Simulation summary

We ran r2SCAN on CuGa₂Sc₃ in P-3m1, trigonal and found that its C11 is 168 GPa, its C12 is 60.6 GPa, its C13 is 41.6 GPa, its C33 is 181 GPa, its C44 is 38.0 GPa and its C14 is -23.3 GPa. When Na₅O₁₀P₃ in C2/c, monoclinic is calculated with r2SCAN, the C11 is 73.7 GPa, the C12 is 23.0 GPa, the C13 is 37.1 GPa, the C22 is 82.0 GPa, the C23 is 24.4 GPa and the C33 is 77.3 GPa.